HSE predicts that Er at the Ba position in hexagonal BaGa(BO3)F2 in P63/m, hexagonal (remark: 4f levels left out) has a (+1/-1) CTL above the VBM of 5.70 eV and a (+1/-1) CTL below the CBM of 1.51 eV.
HSE predicts that N on O's site in HfZrO4 in P-1 (site 2i at 0.43 0.17 0.34) (remark: further charges may be stable) has a (0/-1) CTL above the VBM of 2.07 eV and a (0/-1) CTL below the CBM of 3.36 eV.